{"formula": "PbGdF₅", "sg": "#15", "xc": "DFT (r2SCAN)", "V_zz at the Pb nucleus [×10²¹ V/m²]": 7.53, "asymmetry parameter η of the Pb EFG tensor": 0.05, "V_zz at the Gd nucleus [×10²¹ V/m²]": 11.2, "asymmetry parameter η of the Gd EFG tensor": 0.00, "magnitude of C_Q(Gd) [MHz]": 345, "max. NQR freq. (Gd) [MHz]": 173}
{"formula": "CeCdPN", "sg": "#166", "xc": "r2SCAN shifted to the HSE06 gap", "calculated E_onset − E_g [eV]": 0.26, "absorption threshold for vertical transitions at α = 10 μm⁻¹ [eV]": 1.75, "coefficient of direct absorption for 589 nm light [per μm]": 34, "η_max of an ideal 0.5 μm thick solar cell (direct transitions only) [%]": 25.6}
{"formula": "W₅V₃", "sg": "#65", "xc": "LAK", "remark": "doubtful", "average DOS within approximately ±0.2 eV of the Fermi level [states/eV per atom]": 0.664}
{"formula": "LiAg₂MnCl₆", "sg": "#1", "xc": "r2SCAN+U", "magnitude of C_Q(Mn) [MHz]": 26.2, "max. NQR freq. (Mn) [MHz]": 7.63}
{"formula": "C₁₂H₁₀Br₂FeN₂O₆", "sg": "#14", "xc": "r2SCAN+rVV10 and HSE06", "frequency of the most intense IR-active phonon [cm-1]": 3098, "IR intensity of the most intense mode [km/mol]": 5964, "total integrated IR intensity [km/mol]": 19118, "largest ω_LO among the polar modes [cm-1]": 3436}
{"formula": "Hg₂NI", "sg": "#194", "case": "lattice parameters set to Hg₂NBr values", "xc": "DFT (r2SCAN)", "conduction-band effective mass [m_e]": 0.23}
{"formula": "Sr₂Pb₄O₄BrCl₃", "sg": "#1", "case": "(001) biaxial strain, ε_∥ = -3%, ε_⊥ = 0", "xc": "r2SCAN+rVV10", "reciprocal of the direction-averaged inverse hole effective mass [m_e]": 1.917, "E(ε) − E(0) [meV/atom]": 11.60, "mean in-plane normal stress in the tension-positive convention [GPa]": -2.575}
{"formula": "Ni₃AlB", "sg": "#194", "xc": "DFT (r2SCAN)", "ω_p [eV]": 4.25, "root-mean-square Fermi velocity [×10⁵ m/s]": 3.66, "ρ_0λ product [×10⁻¹⁶ Ω m²]": 10.5, "ω_p,min [eV]": 4.17, "largest principal value of ω_p [eV]": 4.29, "product of resistivity and electron mean free path along the most favourable axis [×10⁻¹⁶ Ω m²]": 10.3}
{"formula": "BaMg₂S₃", "sg": "#63", "xc": "derived from ABINIT (r2SCAN) and from the RPA on formation and cohesion (on r2SCAN's orbitals)", "random-phase approximation energy of formation relative to the DFT value [eV atom⁻¹]": -0.04}
{"formula": "Sb₂O₃", "sg": "#167", "xc": "DFT (r2SCAN)", "calculated minimum direct energy gap [eV]": 2.96, "measured": "Sb2O3 (orthorhombic, Pccn): optical gap = 3.3 eV"}
{"formula": "C18H22CuN4O6", "sg": "P-1", "xc": "r2SCAN+rVV10", "magnetic moment [Bohr magnetons per atom]": 0.02}
{"formula": "Tl₂MnGeCl₆", "sg": "#148", "xc": "DFT-PBEsol", "remark": "not the ground state; doubtful", "conduction-band effective mass [m_e]": 0.91}
{"formula": "VWN", "sg": "#129", "xc": "DFT (r2SCAN)", "reflectance dip wavelength [nm]": 690, "R at the reflectance dip [%]": 49}
{"formula": "BaSr₃Sn₄O₁₂", "sg": "#6", "xc": "DFT (r2SCAN)", "energy above the hull (EAH) [meV/atom]": 10, "cohesive energy [eV atom⁻¹]": 5.19, "density [g cm⁻³]": 6.57, "SOC-corrected formation energy [eV atom⁻¹]": -2.462}
{"formula": "La₃Mg₃Pd₂Pt", "sg": "#189", "xc": "DFT (r2SCAN)", "450 nm reflectance [%]": 41, "550 nm reflectance [%]": 58, "633 nm reflectance [%]": 64, "650 nm reflectance [%]": 65}
{"formula": "tetragonal XeF₂(101)/cubic TiNiSn(110) heterostructure", "xc": "r2SCAN+rVV10 with HSE06 band edges", "valence-band offset (film minus the substrate) [eV]": -0.733, "conduction-band offset (film minus the substrate) [eV]": 2.55}
{"formula": "WRh₄Ir₂", "sg": "#12", "xc": "DFT (r2SCAN)", "W 5d contribution to N(E_F) in states per eV per W atom": 0.51, "Rh 4d contribution to N(E_F) in states per eV per Rh atom": 0.92, "Ir 5d contribution to N(E_F) in states per eV per Ir atom": 0.77}
{"formula": "Cs₂RbMg₃H₉", "sg": "#166", "xc": "DFT-PBEsol", "mean high-frequency relative permittivity": 3.746, "static refractive index n(0) averaged over directions": 1.935, "refractive index difference n_e − n_o": 0.020}
{"formula": "C₁₂H₂₃N₂P", "sg": "#36", "xc": "r2SCAN+rVV10", "density [g cm⁻³]": 1.14}
{"formula": "CdSnBi2", "sg": "I-42d", "xc": "r2SCAN+rVV10", "absorptive part of the interband relative permittivity at 3 eV": 14, "absorptive part of the interband relative permittivity at 5 eV": 6.6}
{"formula": "C₁₁H₁₄N₂O₂", "sg": "#15", "xc": "hybrid DFT (HSE06)", "calculated minimum direct energy gap [eV]": 5.29, "calculated band gap in the presence of spin-orbit coupling [eV]": 5.23}
{"formula": "YCrW₂O₈", "sg": "#13", "xc": "hybrid DFT (HSE06)", "calculated band gap [eV]": 0.77}
{"formula": "Sc₄Ru₃Ga", "sg": "#166", "xc": "DFT (r2SCAN)", "modulus of elasticity in shear [GPa]": 51, "modulus of elasticity [GPa]": 137}
{"formula": "Cu₂MgSiSe₄", "sg": "#31", "xc": "DFT (r2SCAN)", "remark": "signs depend on the cell's orientation", "second harmonic generation (SHG) coefficient d33 [pm/V]": 15.3, "second harmonic generation (SHG) coefficient d32 [pm/V]": -4.97, "second harmonic generation (SHG) coefficient d31 [pm/V]": 2.00}